Crystal & Space group & Method & Result & experimental value \\
\hline
CaEu3Nb2O9 & P-3m1 & DFT (r2SCAN) & energy above the convex hull 66 meV/atom; E_coh 6.28 eV atom⁻¹; crystal density 6.43 g/cm^3 & - \\
RbNaLa2Br8 & P2/m & r2SCAN+rVV10 & energy above the convex hull 111 meV/atom; E_coh 3.93 eV atom⁻¹; crystal density 3.81 g/cm^3 & - \\
SrGeF6 & R-3 & DFT (r2SCAN) & energy above the convex hull 23 meV/atom; E_coh 4.68 eV atom⁻¹; crystal density 3.80 g/cm^3 & - \\
Cu(H3PO4)2(H2PO4)2 & P-1 & r2SCAN+U+rVV10 & energy above the convex hull 0.0 meV/atom; crystal density 2.65 g/cm^3 & - \\
Na2SeO4 & Fddd & DFT (r2SCAN) & energy above the convex hull 0.0 meV/atom; E_coh 3.78 eV atom⁻¹; crystal density 3.25 g/cm^3 & density 3.213 g/cm³ (orthorhombic, 290.55 K) \\
BaMgTaN3 & Cmcm & DFT (r2SCAN) & energy above the convex hull 1 meV/atom; E_coh 5.67 eV atom⁻¹; crystal density 7.26 g/cm^3; DFT+SOC formation energy -1.319 eV atom⁻¹ & - \\
KSnBr2F & P21/m & r2SCAN+rVV10 & energy above the convex hull 0.0 meV/atom; E_coh 3.45 eV atom⁻¹; crystal density 4.17 g/cm^3; DFT+SOC formation energy -1.799 eV atom⁻¹ & - \\
Be2(AsO4)(OH)·2H2O & P21/c & r2SCAN+rVV10 & energy above the convex hull 0.0 meV/atom; E_coh 4.51 eV atom⁻¹; crystal density 2.44 g/cm^3 & - \\